Simulation summary

- Mn2FeF6 (P42/mnm): r2SCAN+U K/G 3.25, speed of sound (longitudinal) 5.91 km s⁻¹, sound velocity vT (shear mode) 2.76 km s⁻¹, average speed of sound 3.11 km s⁻¹, Debye characteristic temperature 395 K, minimal lattice thermal conductivity (k_min) 1.2 W m⁻¹ K⁻¹
- tetragonal KLiWO4 (I-4): rSCAN (remark: doubtful: it includes the strain energy of another functional's geometry) formation energy from the elements -2.40 eV per atom
- triclinic C28H40N2 (P-1): r2SCAN+rVV10 closest C–H contact distance 1.08 Å, closest C–N contact distance 1.28 Å, distance between nearest carbon atoms 1.39 Å
- Ba2MnSi2O7Cl (P4bm): r2SCAN+U absolute value of the nuclear quadrupole coupling constant of chlorine 11.8 MHz, maximum chlorine nuclear quadrupole resonance (NQR) frequency 5.92 MHz